r2SCAN run on Y5ScC4 (C2/m) finished: Y–neighbour distance averaged over the 3 closest atoms = 2.410 Å, Sc–neighbour distance averaged over the 3 closest atoms = 2.530 Å